{"formula": "URh2Ge2", "sg": "P4/nmm", "xc": "MS-B86bl", "remark": "not the ground state", "net magnetic moment μ [μB/atom]": 0.42}
{"formula": "Ag3As2K3", "sg": "No. 166", "case": "arsenic self-interstitial (As_i)", "xc": "r2SCAN+rVV10 with HSE06 band edges", "number of unpaired electrons per defect of charge 0": 1, "number of unpaired electrons per defect of charge -1": 0.00}
{"formula": "ordered Hf0.5Zr0.5O2", "sg": "No. 7", "case": "scandium–scandium defect pair (Sc_Hf–Sc_Hf), long-range-ordered alloy", "xc": "HSE06 hybrid DFT", "E_bind (Sc_Hf^× + Sc_Hf^× -> (Sc_Hf-Sc_Hf)^×, energy released on pairing) [eV]": 1.09, "E_bind (Sc_Hf′ + Sc_Hf′ -> (Sc_Hf-Sc_Hf)′′, energy released on pairing) [eV]": -0.15}
{"formula": "CsCl-type plutonium antimonide", "xc": "DFT-LDA", "formation energy from the elements [eV atom⁻¹]": -0.52, "measured": "PuSb (Fm-3m): formation enthalpy -150 kJ/mol (298 K)"}